Simulation summary

Compound	Symmetry	Functional	Result
tetragonal Ba3 Ga2 O6	#139	the study of doping limits (r2SCAN, against HSE06's band edges)	n-type Fermi-level limit below EC -0.06 eV; VBM-referenced Fermi energy at the hole-doping limit 1.12 eV
tetragonal In2 Sb4 Sn1 Zn1	#121	the study of doping limits (r2SCAN+rVV10, against HSE06's band edges)	n-type Fermi-level limit below EC -0.02 eV; VBM-referenced Fermi energy at the hole-doping limit -0.12 eV; doping limit (lesser of n-type and p-type) -0.12 eV
rhombohedral La6 O12 W1	#148	the study of doping limits (r2SCAN, against HSE06's band edges)	n-type Fermi-level limit below EC 1.02 eV; VBM-referenced Fermi energy at the hole-doping limit 1.20 eV
cubic beryllium polonide	#216	the study of doping limits (r2SCAN, against HSE06's band edges)	n-type Fermi-level limit below EC 0.96 eV; VBM-referenced Fermi energy at the hole-doping limit -0.90 eV
CuInSeS	I212121	the study of doping limits (r2SCAN+rVV10, against HSE06's band edges)	n-type Fermi-level limit below EC -0.14 eV; VBM-referenced Fermi energy at the hole-doping limit -0.19 eV
monoclinic Mg4 S6 Si1	#9	the study of doping limits (r2SCAN, against HSE06's band edges)	n-type Fermi-level limit below EC 0.802 eV